First-principles data

PET-OMat-S (machine-learned potential) gives SrCa3Pd4Cu2Ge6 (Cm) a unit cell volume of 648.6 Å³ and a number of formula units Z of 2.
PBEsol predicts that CaNiZnSi2 (I-4m2) has a conventional cell volume (10 atoms) of 158.3 Å³ and a volume per atom of 15.83 Å³.
r2SCAN+rVV10 predicts that K3NaBr4 (Cmmm) has a volume of the unit cell of 522.1 Å³ and a number of formula units Z of 2.
r2SCAN+D3(BJ)+SOC gives UBC (Cmcm) a unit cell volume of 140.4 Å³, a number of atoms in the cell of 12 and a volume per atom of 11.70 Å³.
PET-OMAD-S+D3(BJ) (machine-learned potential) predicts that BiSbS3 (C2/m) has a unit cell volume of 443.3 Å³ and a number of formula units Z of 4.
r2SCAN predicts that TaNi2Al5 (I4/mmm) has a cell volume (Z = 2) of 219.7 Å³.
PET-MAD-S 1.6 (machine-learned potential) predicts that In2TeS (Pmn2_1) has a cell volume V of 234.5 Å³, a number of atoms in the cell of 8 and a volume per atom of 29.31 Å³.
HSE06+D3(BJ) predicts that ZrSe (P4/nmm) has a unit cell volume of 75.76 Å³ and a number of formula units Z of 2.